First-principles data

MgSc3Zn [No. 63] was studied in PBEsol, where its cell volume equals 416.3 Å³, its number of atoms in the cell equals 20 and its volume per atom equals 20.82 Å³.

HfZrO4 [No. 115] was studied in PBEsol, where its unit cell volume (6 atoms) equals 65.84 Å³ and its volume per atom equals 10.97 Å³.

Within r2SCAN, Ni4PdCu7 [No. 2] is found to have a unit cell volume (Z = 1) of 136.9 Å³.

RaPoI [No. 71] was studied in r2SCAN+rVV10, where its cell volume V equals 571.4 Å³ and its number of atoms in the cell equals 12.

Ti6Al2N [No. 164] was studied in r2SCAN, where its cell volume V equals 136.2 Å³, its number of formula units Z equals 1 and its volume per atom equals 15.13 Å³.

Within r2SCAN+rVV10, CrPSe2S2 [No. 12] is found to have a unit cell volume of 525.1 Å³, a number of atoms in the cell of 24 and a volume per atom of 21.88 Å³.

Within r2SCAN, K2Cr2O7 [No. 15] is found to have a conventional cell volume (Z = 4) of 709.7 Å³.

Within optB88-vdW, 2H-WSSe is found to have a unit cell volume of 118.5 Å³ and a number of formula units Z of 2.

Sr2La2MgTi3O12 [No. 1] was studied in r2SCAN, where its unit cell volume (Z = 1) equals 241.0 Å³.

CdGaSbS [No. 160] was studied in CAM-B3LYP, where its unit-cell volume (hexagonal axes) equals 325.5 Å³ and its number of atoms in the cell equals 12.

PtAl6 [No. 12] was studied in LDA, where its cell volume V (14 atoms) equals 213.4 Å³.

Zr4Co3NiSi4 [No. 6] was studied in PBEsol, where its unit cell volume (12 atoms) equals 173.2 Å³ and its volume per atom equals 14.44 Å³.

Within r2SCAN, RhPdP [No. 129] is found to have a unit cell volume of 86.28 Å³ and a number of atoms in the cell of 6.

Er5Tl3 [No. 140] was studied in r2SCAN, where its volume of the conventional unit cell equals 889.0 Å³ and its number of formula units Z equals 4.

SnP2S6 [R3] was studied in LDA, where its cell volume V (hexagonal axes) equals 570.8 Å³, its number of atoms in the cell equals 27 and its volume per atom equals 21.14 Å³.

Pt3ZrTeSe7 [No. 156] was studied in r2SCAN+D3(BJ), where its unit cell volume (12 atoms) equals 273.4 Å³.

Within HSE06, FeAgO4 [No. 82] is found to have a cell volume V (12 atoms) of 180.6 Å³.

cubic CaTiO3 [No. 221] was studied in PBEsol, where its cell volume equals 56.75 Å³ and its number of formula units Z equals 1.

Within r2SCAN+rVV10, Y4Se3 [No. 166] is found to have a unit-cell volume (hexagonal axes) of 535.3 Å³ and a number of formula units Z of 3.

ZnSiO3 [No. 161] was studied in r2SCAN, where its volume of the unit cell (hexagonal axes) equals 251.2 Å³, its number of atoms in the cell equals 30 and its volume per atom equals 8.372 Å³.

HfNb2N [P4/nmm] was studied in HSE06, where its volume of the unit cell equals 120.1 Å³, its number of formula units Z equals 2 and its volume per atom equals 15.01 Å³.

cubic perovskite BaRuO3 was studied in r2SCAN, where its unit cell volume (5 atoms) equals 64.70 Å³.

Zr2PtSi2Ge [Pmn21] was studied in PBEsol, where its volume of the conventional unit cell (Z = 2) equals 196.9 Å³ and its volume per atom equals 16.41 Å³.

Within LDA, Mn2CuGa [P4/mmm] is found to have a unit cell volume (4 atoms) of 46.68 Å³.

Pa2Pd3Ge4 [P-1] was studied in r2SCAN, where its volume of the unit cell (18 atoms) equals 340.9 Å³.

Within r2SCAN, Zr3C2H [No. 164] is found to have a unit-cell volume of 77.82 Å³ and a number of formula units Z of 1.

HfZrMoPt [No. 99] was studied in r2SCAN, where its unit cell volume equals 72.96 Å³, its number of formula units Z equals 1 and its volume per atom equals 18.24 Å³.

Within PBEsol, YP [No. 225] is found to have a unit cell volume (Z = 4) of 175.8 Å³.

Within r2SCAN, CaTi2Nb4N10 [No. 11] is found to have a cell volume of 409.4 Å³ and a number of formula units Z of 2.

Cr2ZrO8 [No. 31] was studied in r2SCAN, where its unit cell volume equals 381.5 Å³ and its number of atoms in the cell equals 22.

Hg5S3Se2 [No. 8] was studied in SevenNet-0 (machine-learned potential), where its unit-cell volume (20 atoms) equals 570.9 Å³ and its volume per atom equals 28.54 Å³.

Cu2ZnSnS4 [No. 39] was studied in r2SCAN, where its unit-cell volume equals 641.6 Å³ and its number of atoms in the cell equals 32.